r²SCAN+rVV10 run on CsCuSe4 (space group P212121) finished: conventional cell volume = 687.1 Å³, number of atoms in the cell = 24, volume per atom = 28.63 Å³
DFT-r2SCAN run on monoclinic CuBe₁₅O₁₆ (space group Cm) finished: volume of the conventional unit cell (64 atoms) = 455.0 Å³, volume per atom = 7.110 Å³
DFT-r2SCAN run on tetragonal TaAu₃ (space group I4/mmm) finished: volume of the conventional unit cell = 137.9 Å³, number of atoms in the cell = 8, volume per atom = 17.24 Å³
MEAM (force field) run on MnFeCoNi (space group Pmm2) finished: cell volume (Z = 1) = 45.97 Å³